{"compound": "Cu2MgTi2Ta2O12", "space_group": "Pnnn", "method": "Meep, on r²SCAN+U with the gap of HSE06", "ER of the wire-grid polarizer (WGP) at 193 nm [dB]": 42.0, "wire-grid transmittance T at λ = 193 nm [%]": 28}
{"compound": "Heusler GaMnCo2", "method": "Meep, on r²SCAN", "ER of the wire-grid polarizer (WGP) at 193 nm [dB]": 21.2, "wire-grid transmittance T at λ = 193 nm [%]": 28}
{"compound": "Bi2BaO4", "space_group": "C2/c, monoclinic", "method": "Meep, on r²SCAN+rVV10 with the gap of HSE06", "ER of the wire-grid polarizer (WGP) at 193 nm [dB]": 37.7, "wire-grid transmittance T at λ = 193 nm [%]": 29}
{"compound": "Mg5Al7O16", "space_group": "P2/m", "method": "Meep, on r²SCAN", "ER of the wire-grid polarizer (WGP) at 193 nm [dB]": 1.9, "wire-grid transmittance T at λ = 193 nm [%]": 85}